{"compound": "Ca2Pt3Sn5", "space_group": "Pnma", "system": "(001) surface", "method": "r²SCAN", "γ_surf [J/m^2]": 0.8}
{"compound": "Ca8Sn2Bi", "space_group": "C2/m", "method": "r²SCAN", "magnetic moment [μ_B/atom]": 0.0}